DFT results

Ru2Pt3 (space group R-3m), (10-11) surface, ending in half a plane of Pt over Ru, Pt and Pt
functional: r²SCAN
work function: 5.11 eV

PdY5Te4, film, in (110) orientation,, about 13 Å thick (on the ordered crystal's own axes), with S for the outermost Te
functional: r²SCAN
work function: 2.90 eV

W2Ta3C5(010) slab (space group Immm, No. 71), 8.8 Å film
functional: HSE
remark: doubtful
work function: 3.82 eV

Th5Rh2 (space group C2/c), (40-1) surface
functional: r²SCAN
work function: 3.02 eV